Calculated properties

BaK₄O₉Si₃ [Ama2, No. 40] by DFT-r2SCAN (remark: signs depend on the cell's orientation) => r33^ion 0.67 pm/V, r13^ion -0.48 pm/V, r23^ion -0.52 pm/V, r51^ion -0.32 pm/V, r42^ion -0.36 pm/V
O₁₅Pb₅TiZr₄ [Cm, No. 8] by DFT-r2SCAN (remark: signs depend on the cell's orientation) => r11^ion 9.05 pm/V, r53^ion 6.37 pm/V, r33^ion -6.64 pm/V, r42^ion -4.93 pm/V, r23^ion -4.63 pm/V, r31^ion 2.91 pm/V
Ba2ZrTiN4 [P4mm] by DFT-r2SCAN (remark: signs depend on the cell's orientation) => r51^ion 1.13 pm/V, r13^ion 0.88 pm/V, r33^ion -0.02 pm/V
BaSSrTe [R3m, No. 160] by r2SCAN and r2SCAN+rVV10 (remark: signs depend on the cell's orientation) => r51^ion 0.28 pm/V, r13^ion 0.23 pm/V, r22^ion 0.04 pm/V, r33^ion 0.52 pm/V